Calculated properties

formula, space group, case, functional, remark, result
BiSb3O9, "P2_1/m, monoclinic", "substitutional W impurity at the Sb site, site 2a at 0 0 0", r²SCAN with HSE06 band edges, further charges may be stable, unpaired electron number in the q = +1 state 0.00; unpaired electron number in the q = 0 state 1
Cd2B2O5 (cadmium pyroborate), "P-1, triclinic", "substitutional Mn impurity at the Cd site, site 2i at 0.25 0.78 0.63", r²SCAN with HSE06 band edges, -, unpaired electron number in the q = +2 state 3; unpaired electron number in the q = +1 state 4; unpaired electron number in the q = 0 state 5
La6WO12, "R-3, rhombohedral", W vacancy, r²SCAN with HSE06 band edges, -, unpaired electron number in the q = -4 state 0.00; unpaired electron number in the q = -6 state 0.00
monoclinic As2Se3, P21/c, "As on Se's site, site 4e at 0.13 0.62 0.6", r²SCAN+rVV10 with HSE06 band edges, further charges may be stable, unpaired electron number in the q = +1 state 0.00; unpaired electron number in the q = 0 state 1; unpaired electron number in the q = -1 state 0.00